HfIrAl₂ [Cmcm, No. 63], (010)-oriented surface, thickness t = 4.8 Å / rev-vdW-DF2 / work function Φ 4.4 eV
CaRh₃Ge₇ [R3̄c, No. 167], (0001)-oriented surface / r2SCAN+rVV10 / work function Φ 4.2 eV
Ti₂Nb₃N₅ [C2/m, No. 12], (010)-oriented surface, thickness t = 8.6 Å / BLYP / work function Φ 2.5 eV
Sr₄MgFe₃O₁₂ [Im3̄m, No. 229], (100)-oriented surface, O termination above Sr₄O₂ / r2SCAN / work function Φ 3.6 eV
C15 ScNi₂, (210)-oriented surface, spin-unpolarized / r2SCAN / work function Φ 3.8 eV
Hf₂NiGe₂ [C2/m, No. 12], (010)-oriented surface, thickness t = 7.8 Å / HSE06 / work function Φ 4.3 eV
AgSn₄Sb₅ [I4/mmm, No. 139], (100)-oriented surface, thickness t = 8.5 Å / HSE06 / work function Φ 4.6 eV
Ru₂MnSn [Fm3̄m, No. 225], (100)-oriented surface, 2 Ru termination above MnSn / r2SCAN / work function Φ 4.0 eV
TaMoN [P4/nmm], (101) surface, ending in MoN over Ta / r2SCAN / work function Φ 4.1 eV
ZrTaC2 [P4/nmm], (101) surface, 9.1 Å film / LDA / work function Φ 3.7 eV
Er₂Ni₂In [Cmmm, No. 65], (001)-oriented surface, half a layer of Er termination above Ni₂In / r2SCAN / work function Φ 3.1 eV
Fe2Co2Al [R-3m], (0001) surface / r2SCAN / work function Φ 4.1 eV
Ti₆WAl₅ [Cmmm, No. 65], (010)-oriented surface, thickness t = 6.2 Å / vdW-DF2 / work function Φ 4.5 eV
Sc₂FeRh₅B₂ [P4/mbm, No. 127], (210)-oriented surface, Sc termination above FeRh (out of FeRh₃) and Sc / r2SCAN / work function Φ 4.0 eV
Mn5B6 [Cmmm], (001) surface, ending in Mn3B2 over Mn2B4 / r2SCAN / work function Φ 4.2 eV
In2AsSb [P4/nmm], (101) surface, 8.5 Å film / HSE06 / work function Φ 4.1 eV
AgIrSbO₆ [P3̄1c, No. 163], (101̄0)-oriented surface, Sb (out of IrSb) termination above half a layer of O, half a layer of O, Ir (out of IrSb) and Ag₂O₄ / r2SCAN / work function Φ 5.6 eV
Ag₂ZnSnTe₃S [Cm, No. 8], (010)-oriented surface, half a layer of Ag termination above ZnSnTeS / r2SCAN+rVV10 / work function Φ 5.1 eV
PtPdZn₄, (100)-oriented film, ca. 8 Å thick, in the ordered crystal's own setting / v2-sregTM / work function Φ 3.9 eV
Co₂ZrGe [Fm3̄m, No. 225], (111)-oriented surface / r2SCAN / work function Φ 4.8 eV
C1b MnAuSn, (111)-oriented surface, Mn termination above Au / r2SCAN / work function Φ 4.0 eV
YPo [Fm3̄m, No. 225], (001)-oriented surface, thickness t = 6.2 Å / LDA / work function Φ 3.6 eV
Zr₂VS₄Te₂, ultrathin sheet / PBEsol (remark: doubtful) / work function Φ 5.3 eV
Pd₁₃B₂ [P1̄, No. 2], (103)-oriented surface, Pd₁₃B₂ termination above Pd₁₃B₂ / r2SCAN / work function Φ 5.1 eV